Calculated properties

Within PBEsol, Ru3CoAgAl4 (Fmm2, #42) is found to have a unit-cell volume of 491.4 Å³ and a number of atoms in the cell of 36.
Within LDA, NiBr3 (R-3) is found to have a unit-cell volume (hexagonal axes) of 548.4 Å³, a number of atoms in the cell of 24 and a volume per atom of 22.85 Å³.
RbCd4P2Bi (R-3m, #166) was studied in PET-OMat-S (machine-learned potential), where its cell volume (hexagonal axes, Z = 3) equals 707.4 Å³.
lutetium oxybromide (LuOBr) (R-3m, #166) was studied in HSE06+D3, where its unit cell volume (hexagonal axes, Z = 6) equals 364.3 Å³ and its volume per atom equals 20.24 Å³.